formula & symmetry & case & theory & peak p-type ZT at 600 K with the lattice thermal conductivity scaled from 300 K \\
\hline
AgAlTe$_{2}$ (silver aluminum telluride) & I-42d, tetragonal & temperature: 600, bands: hse06, carriers: holes, doping: 19 & derived from AMSET without the carriers' screening of phonons (r2SCAN's bands fitted to HSE06's, with spin-orbit coupling), and from the phonons' Boltzmann equation (r2SCAN+rVV10) & 0.71 \\
LaY$_{3}$Rh$_{3}$PtSbTe$_{3}$ & R3m, rhombohedral & temperature: 600, bands: hse06, carriers: holes, doping: 19 & derived from AMSET without the carriers' screening of phonons (r2SCAN's bands fitted to HSE06's, with spin-orbit coupling), and from the phonons' Boltzmann equation (r2SCAN+rVV10) & 1.06 \\
PbGe$_{3}$Se$_{4}$ & Pm, monoclinic & - & derived from AMSET without the carriers' screening of phonons (r2SCAN's bands fitted to HSE06's, with spin-orbit coupling), and from the phonons' Boltzmann equation (r2SCAN+rVV10) & 0.421 \\